{"formula": "Rb2SeCl4I2", "sg": "I4/m", "xc": "r²SCAN+D4", "E_f [eV per atom]": -1.23}